First-principles data

Sn4SbTe7 in P-3m1 | r2SCAN+rVV10 | cell volume V (Z = 1): 384.7 Å³
cubic KAc₂OsSe₆ in Fm-3m | DFT-LDA (remark: doubtful) | cell volume V (40 atoms): 1038 Å³
orthorhombic Li₂Ti₂O₅ in Ccc2 | HSE06 hybrid DFT | cell volume V (Z = 4): 496.8 Å³ | volume per atom: 13.80 Å³
tetragonal LaTaAs in P4/nmm | DFT (PBEsol) | cell volume V: 132.8 Å³ | number of formula units Z: 2
monoclinic MgZnHfTiN₄ in P2/m | N12 | cell volume V: 81.36 Å³ | number of formula units Z: 1
pyrite FeS2 in Pa-3 | RPBE | cell volume V: 161.5 Å³ | number of atoms in the cell: 12
cubic Ni in Fm-3m | DFT (PBEsol) | cell volume V (4 atoms): 41.54 Å³ | volume per atom: 10.38 Å³
Cs4Ag2SbBi in Amm2 | PET-MAD-S 1.6 (machine-learned potential) | cell volume V: 686.6 Å³ | number of formula units Z: 2
LiNbO3-type MgSiO₃ | rMS-RPBEl | cell volume V (hexagonal axes, Z = 6): 258.3 Å³
ahrensite (Fe₂SiO₄) | DFT (PBEsol) | cell volume V (Z = 8): 542.9 Å³
hexagonal Rb₂Ag₂SeTe in P-6m2 | vdW-DF3-opt2 | cell volume V: 189.4 Å³ | number of formula units Z: 1
rhombohedral Cs₃K₂AgSb₂ in R-3m | TPSSh | cell volume V (hexagonal axes, 24 atoms): 1027 Å³ | volume per atom: 42.78 Å³
monoclinic GaB₅N₄P₂ in Cm | PBE+D3(BJ) | cell volume V (24 atoms): 297.2 Å³ | volume per atom: 12.38 Å³
rhombohedral ordered K₀.₅Na₀.₅O₃At in R3 | r2SCAN meta-GGA | cell volume V (hexagonal axes, 30 atoms): 483.2 Å³
NiCu2Zn in I4/mmm | r2SCAN meta-GGA | cell volume V: 92.32 Å³ | number of atoms in the cell: 8
Fr2K4Co2O5 in P42/mnm | r2SCAN+rVV10 | cell volume V (26 atoms): 536.9 Å³ | volume per atom: 20.65 Å³
cubic Cu₃Ga₇ in Im-3m | r2SCAN meta-GGA | cell volume V: 632.4 Å³ | number of formula units Z: 4
cubic ordered MgSe₀.₇₅S₀.₂₅ in P-43m | DFT (PBEsol) | cell volume V: 201.6 Å³ | number of atoms in the cell: 8 | volume per atom: 25.20 Å³
monoclinic K₂OsO₂F₄ in C2/m | HSE06 hybrid DFT (remark: doubtful: two programs disagree under PBEsol) | cell volume V: 280.1 Å³ | number of formula units Z: 2 | volume per atom: 15.56 Å³
hexagonal NbSe₂ in P6₃/mmc | DFT-LDA | cell volume V (Z = 2): 121.6 Å³
Cu2Ga3 in P-3m1 | r2SCAN meta-GGA | cell volume V (5 atoms): 74.71 Å³
HfO2 in Pca21 | DFT (PBE) | cell volume V (Z = 4): 133.8 Å³
CaP in P-62m | PET-MAD-S 1.6 (machine-learned potential) | cell volume V: 289.9 Å³ | number of atoms in the cell: 12
triclinic TlHSnF₆ in P1 | SevenNet-0 (machine-learned potential) | cell volume V (9 atoms): 157.9 Å³